Al₆RhIrW₄ (P3̄m1) | PBEsol+DMFT | electronic specific heat coefficient: 15.37 mJ/(mol K²)
Cu₃Rh (I4/mmm) | PBEsol+DMFT | electronic specific heat coefficient: 6.204 mJ/(mol K²)
TaCoSi (Cmcm) | PBEsol+DMFT | electronic specific heat coefficient: 5.352 mJ/(mol K²)
FeCaC, thin film exposing the (100) face, around 12 Å in thickness, indices relative to the ordered structure's axes, outermost Ca exchanged for Cd | PBEsol+DMFT | electronic specific heat coefficient: 3.942 mJ/(mol K²)
LaPdGe2Sn (I4mm) | PBEsol+DMFT | electronic specific heat coefficient: 3.040 mJ/(mol K²)
PdTeI(0 0 1) surface (P4₂/mmc), slab thickness = 5.6 Å | PBEsol+DMFT | electronic specific heat coefficient: 5.391 mJ/(mol K²)
NbTiHf₂N (P4/mmm) | PBEsol+DMFT | electronic specific heat coefficient: 8.275 mJ/(mol K²)
Y4Ru2Ag (R-3m), (0001) surface, 7.7 Å film | PBEsol+DMFT | electronic specific heat coefficient: 9.737 mJ/(mol K²)